LDA gives In8AlGaP4Sb6 in #5 (remark: doubtful: it includes the strain energy of another functional's geometry) an energy of mixing from In4AlP2Sb3 and In4GaP2Sb3 in the Imm2 structure of 0.245 meV/atom.